{"formula": "LaTa7O19 (lanthanum heptatantalate)", "sg": "P-6c2", "xc": "DFT-r2SCAN", "calculated rate of change of the minimum vertical gap with the natural logarithm of volume [eV]": -1.46, "bulk modulus −V(∂P/∂V) [GPa]": 201}
{"formula": "ZnAl2S4 (zinc thioaluminate)", "sg": "I-42m", "xc": "DFT-r2SCAN", "calculated rate of change of the minimum vertical gap with the natural logarithm of volume [eV]": 2.29, "bulk modulus −V(∂P/∂V) [GPa]": 53.0}
{"formula": "Sr2Pb3O8", "sg": "C2/m", "xc": "DFT-r2SCAN", "calculated rate of change of the minimum vertical gap with the natural logarithm of volume [eV]": -3.20, "bulk modulus −V(∂P/∂V) [GPa]": 92.8}
{"formula": "SrV10O15", "sg": "Cmce", "xc": "r2SCAN+U", "calculated rate of change of the minimum vertical gap with the natural logarithm of volume [eV]": 0.77, "d ln M/d ln V": 0.34, "bulk modulus −V(∂P/∂V) [GPa]": 172}
{"formula": "SrAgTaS4", "sg": "P2_1/m", "xc": "r2SCAN+rVV10", "calculated rate of change of the minimum vertical gap with the natural logarithm of volume [eV]": 2.48, "bulk modulus −V(∂P/∂V) [GPa]": 27.7}
{"formula": "HoCu3Fe4O12", "sg": "Im-3", "xc": "r2SCAN+U", "remark": "4f levels left out; 4f moments left out", "calculated rate of change of the minimum vertical gap with the natural logarithm of volume [eV]": 1.72, "d ln M/d ln V": 0.14, "bulk modulus −V(∂P/∂V) [GPa]": 213}